Calculated properties

DFT-LDA predicts that CuAu-ordered GaAlN2 (P-4m2, no. 115) has a hole conductivity effective mass (directional harmonic mean) of 0.546 m_0.